Computed values

With r2SCAN meta-GGA, we obtain for Co5Fe2Si in P4/mmm a volume of the unit cell (8 atoms) of 88.64 Å³. Calculations on 3C-CSi with DFT (PBEsol) yield a volume of the unit cell of 83.28 Å³ and a number of formula units Z of 4. With r2SCAN+U, we obtain for Ba2NiO6Os in P-3m1 a volume of the unit cell (Z = 3) of 402.3 Å³. With MACE-MPA-0 (machine-learned potential), we obtain for Al2AsSb in P-4m2 a volume of the unit cell of 105.4 Å³, a number of formula units Z of 1 and a volume per atom of 26.35 Å³.